Formula, Symmetry, Case, Functional, Remark, Result
Ca5TeSe4, I4/m, -, r2SCAN+rVV10, -, molar heat capacity at constant volume at 50 K 81 J/(mol K); molar heat capacity at constant volume at 100 K 173 J/(mol K); molar heat capacity at constant volume at 200 K 225 J/(mol K); molar heat capacity at constant volume at 298 K 238 J/(mol K); molar heat capacity at constant volume at 600 K 247 J/(mol K); molar heat capacity at constant volume at 1000 K 248 J/(mol K)
Fe2WCSn, P4/mmm, on the lattice of Fe2CrCSn, PBEsol+DMFT, -, electronic heat capacity coefficient 106.80 mJ/(mol K²)
hexagonal YRh2Si, "P6_3/mmc, #194", -, r²SCAN, -, energy above the convex hull 21 meV per atom; cohesive energy 5.99 eV atom⁻¹; electronic DOS g(EF) 0.34 per eV per atom; Sommerfeld constant without mass enhancement 3.16 mJ/(mol K²); volumetric mass density 8.11 g cm⁻³
orthorhombic Ni8As2P, "Immm, #71", -, r²SCAN, -, energy above the convex hull 89 meV per atom; cohesive energy 4.42 eV atom⁻¹; electronic DOS g(EF) 0.58 per eV per atom; Sommerfeld constant without mass enhancement 15.0 mJ/(mol K²); volumetric mass density 8.60 g cm⁻³
rhombohedral LiRuF6, "R-3, #148", -, r²SCAN, -, molar heat capacity at constant volume at 50 K 32.8 J/(mol K); molar heat capacity at constant volume at 100 K 76.8 J/(mol K); molar heat capacity at constant volume at 200 K 132.0 J/(mol K); molar heat capacity at constant volume at 298 K 159.2 J/(mol K); molar heat capacity at constant volume at 600 K 187.2 J/(mol K); molar heat capacity at constant volume at 1000 K 195.2 J/(mol K)
Hf3Nb2Ga3, P63/mcm, -, "r2SCAN, quasi-harmonic to first order, at constant pressure, with the electrons' part, if any", -, Cp(300 K) from r2SCAN 193.6 J/(mol K)
tetragonal ordered Mg0.75Zn0.25In3, "P4/mmm, #123", -, r²SCAN, -, cohesive energy 2.24 eV atom⁻¹; electronic DOS g(EF) 0.35 per eV per atom; Sommerfeld constant without mass enhancement 3.32 mJ/(mol K²); volumetric mass density 6.54 g cm⁻³
tetragonal Y2Ir3ZnGe4, "P-4m2, #115", -, r²SCAN, -, energy above the convex hull 75 meV per atom; cohesive energy 5.37 eV atom⁻¹; electronic DOS g(EF) 0.46 per eV per atom; Sommerfeld constant without mass enhancement 11.0 mJ/(mol K²); volumetric mass density 10.29 g cm⁻³; formation energy per atom including spin-orbit coupling -0.705 eV atom⁻¹
Ca2Ir7Al12, P-6, -, r²SCAN, -, energy above the convex hull 56 meV per atom; cohesive energy 5.47 eV atom⁻¹; electronic DOS g(EF) 0.33 per eV per atom; Sommerfeld constant without mass enhancement 16.2 mJ/(mol K²); volumetric mass density 8.50 g cm⁻³; formation energy per atom including spin-orbit coupling -0.829 eV atom⁻¹
tetragonal La5Zn3, "P4/mmm, #123", -, r²SCAN, -, energy above the convex hull 3 meV per atom; cohesive energy 3.27 eV atom⁻¹; electronic DOS g(EF) 0.85 per eV per atom; Sommerfeld constant without mass enhancement 15.92 mJ/(mol K²); volumetric mass density 6.31 g cm⁻³
tetragonal TiAg2Ga, "P4/mmm, #123", -, PBEsol+DMFT, -, electronic heat capacity coefficient 13.716 mJ/(mol K²)
TlTh2Se6, Immm, -, r2SCAN+rVV10, -, energy above the convex hull 3 meV per atom; cohesive energy 4.95 eV atom⁻¹; electronic DOS g(EF) 0.08 per eV per atom; Sommerfeld constant without mass enhancement 1.71 mJ/(mol K²); volumetric mass density 7.40 g cm⁻³; formation energy per atom including spin-orbit coupling -1.461 eV atom⁻¹
tetragonal Al2PBi, "I-42d, #122", -, r²SCAN, -, lowest q = 0 optical phonon frequency ν_opt (minus sign if imaginary) 65.84 cm⁻¹; direction-averaged CLTE at 300 K 4.226 ppm/°C; Grüneisen coefficient at a temperature of 300 K 0.574; heat capacity at 300 K under constant pressure 88.04 J/(mol K); entropy at 298.15 K 116.28 J/(mol K)
orthorhombic Ti5Mo6Cu, "Immm, #71", -, PBEsol+DMFT, -, electronic heat capacity coefficient 42.37 mJ/(mol K²)
melt-quenched amorphous (SiO2)0.675(B2O3)0.325, -, -, r2SCAN+rVV10, a learned potential made the glass; the cells have voids, S_vib(300 K) 1.67 k_B per atom; E_ZPE 117 meV per atom
hexagonal Gd2Ni12As7, "P-6, #174", -, r²SCAN, -, energy above the convex hull 0.0 meV per atom; cohesive energy 4.54 eV atom⁻¹; electronic DOS g(EF) 0.51 per eV per atom; Sommerfeld constant without mass enhancement 25.2 mJ/(mol K²); volumetric mass density 8.94 g cm⁻³